First-principles data

Within BEEF-vdW, Cu3Au-type Pt₃Pb is found to have a unit cell volume of 72.15 Å³, a number of atoms in the cell of 4 and a volume per atom of 18.04 Å³.

Within DFT-HSE06, Ag1 Ba1 Cu1 S4 V1 in C2 is found to have a unit cell volume of 374.0 Å³ and a number of atoms in the cell of 16.

Ba1 Nb3 O9 Sr2 in P4/mmm was studied in DFT-PBEsol, where its unit cell volume equals 197.7 Å³ and its number of formula units Z equals 1.

YTaO4 in I-4m2 was studied in DFT-PBE, where its unit cell volume (12 atoms) equals 179.9 Å³ and its volume per atom equals 14.99 Å³.

CeRuSn in C2/m was studied in PET-OMat-S (machine-learned potential), where its unit cell volume equals 275.5 Å³ and its number of atoms in the cell equals 12.

Sn1 Ti2 in P6₃/mmc was studied in DFT-PBEsol, where its unit cell volume (6 atoms) equals 106.1 Å³.

Ga1 N2 P1 in Pc was studied in DFT-HSE06, where its unit cell volume equals 100.2 Å³ and its number of formula units Z equals 2.

Cr1 La1 O12 Sr3 Tc3 in P1 was studied in DFT-r2SCAN, where its unit cell volume equals 244.4 Å³ and its number of formula units Z equals 1.